Q: What does r2SCAN give for tetragonal Nd10S19 (space group P42/n) (remark: 4f levels left out)?
A: The energy above hull (E_hull) is 0.0 meV per atom and the calculated density is 5.22 g/cm³.